[r2SCAN+U] NaTlRhMo2O3(PO4)3 (P21/m): volume of the conventional unit cell = 604.4 Å³, number of atoms in the cell = 46, volume per atom = 13.14 Å³
[DFT (r2SCAN)] CaO5Ru (C2/m): conventional cell volume = 360.6 Å³, number of atoms in the cell = 28
[PBE+D3(BJ)] GeSe2 (germanium diselenide) (P-3m1): unit cell volume (3 atoms) = 66.55 Å³
[DFT (PBEsol)] As2PPd8 (C2/m): unit-cell volume (22 atoms) = 323.2 Å³